According to PET-MAD-S 1.6 (machine-learned potential), BeMg3Se4 (beryllium magnesium selenide) (space group No. 121) (remark: without LO-TO splitting) has a top zone-centre optical mode of 456 cm^-1.
At the DFT (PBEsol) level, intermetallic Fe5Ir (space group No. 65) (remark: without LO-TO splitting) shows a top zone-centre optical mode of 313 cm^-1.